r2SCAN + SOC run on WMoSe4 [P-3m1], holes (remark: The undoped crystal's own electrons and holes change the coefficient by 10 μV/K or more up to 10¹⁸ per cm³ at 900 K, and the second set's often at heavier doping and lower temperature too. Those values hang on the gap, and on giving electrons and holes the same relaxation time. r2SCAN usually makes a gap too narrow. HSE06 gives these bands a gap of 1.31 eV) finished: Seebeck coefficient at 900 K (doping 1e+18 per cm³) = 408 μV/K, Seebeck coefficient at 900 K (doping 1e+19 per cm³) = 450 μV/K, Seebeck coefficient at 900 K (doping 1e+20 per cm³) = 260 μV/K, Seebeck coefficient at 900 K (doping 1e+21 per cm³) = 100 μV/K
r2SCAN + SOC run on K2AlF5 [P4/mmm], holes (remark: The holes are so heavy that they may hop rather than move in bands, which the calculation assumes) finished: Seebeck coefficient at 900 K (doping 1e+18 per cm³) = 835 μV/K, Seebeck coefficient at 900 K (doping 1e+19 per cm³) = 637 μV/K, Seebeck coefficient at 900 K (doping 1e+20 per cm³) = 438 μV/K, Seebeck coefficient at 900 K (doping 1e+21 per cm³) = 238 μV/K
r2SCAN + SOC run on Sr4PdO6 [R-3c], holes finished: Seebeck coefficient at 900 K (doping 1e+18 per cm³) = 796 μV/K, Seebeck coefficient at 900 K (doping 1e+19 per cm³) = 598 μV/K, Seebeck coefficient at 900 K (doping 1e+20 per cm³) = 401 μV/K, Seebeck coefficient at 900 K (doping 1e+21 per cm³) = 212 μV/K
HSE06 + SOC run on Ca5Ta4O15 [P-3m1], conduction electrons finished: Seebeck coefficient at 900 K (doping 1e+18 per cm³) = -730 μV/K, Seebeck coefficient at 900 K (doping 1e+19 per cm³) = -532 μV/K, Seebeck coefficient at 900 K (doping 1e+20 per cm³) = -338 μV/K, Seebeck coefficient at 900 K (doping 1e+21 per cm³) = -161 μV/K
HSE06 + SOC run on La2SnS5 [Pbam], positive charge carriers (holes) finished: Seebeck coefficient at 900 K (doping 1e+18 per cm³) = -40 μV/K, Seebeck coefficient at 900 K (doping 1e+19 per cm³) = 413 μV/K, Seebeck coefficient at 900 K (doping 1e+20 per cm³) = 279 μV/K, Seebeck coefficient at 900 K (doping 1e+21 per cm³) = 113 μV/K
r2SCAN + SOC run on CuNbO3 [P2_1/c], conduction electrons (remark: The undoped crystal's own electrons and holes change the coefficient by 10 μV/K or more up to 10¹⁸ per cm³ at 600 K and up to 10¹⁹ at 900 K, and the second set's often at heavier doping and lower temperature too. Those values hang on the gap, and on giving electrons and holes the same relaxation time. r2SCAN usually makes a gap too narrow. HSE06 gives these bands a gap of 1.80 eV) finished: Seebeck coefficient at 900 K (doping 1e+18 per cm³) = -446 μV/K, Seebeck coefficient at 900 K (doping 1e+19 per cm³) = -494 μV/K, Seebeck coefficient at 900 K (doping 1e+20 per cm³) = -358 μV/K, Seebeck coefficient at 900 K (doping 1e+21 per cm³) = -181 μV/K
HSE06 + SOC run on Pb2Ti3O8 [C2/m], holes finished: Seebeck coefficient at 900 K (doping 1e+18 per cm³) = 604 μV/K, Seebeck coefficient at 900 K (doping 1e+19 per cm³) = 406 μV/K, Seebeck coefficient at 900 K (doping 1e+20 per cm³) = 217 μV/K, Seebeck coefficient at 900 K (doping 1e+21 per cm³) = 77 μV/K
HSE06 + SOC run on CaBeB2O5 [P2_1/c], positive charge carriers (holes) (remark: The holes are so heavy that they may hop rather than move in bands, which the calculation assumes) finished: Seebeck coefficient at 900 K (doping 1e+18 per cm³) = 838 μV/K, Seebeck coefficient at 900 K (doping 1e+19 per cm³) = 640 μV/K, Seebeck coefficient at 900 K (doping 1e+20 per cm³) = 442 μV/K, Seebeck coefficient at 900 K (doping 1e+21 per cm³) = 245 μV/K